DFT results

PET-OMAD-S (machine-learned potential) run on Pb3Zn2SeTe4 [R3m, #160] (remark: without LO-TO splitting) finished: highest zone-center phonon frequency = 140 cm-1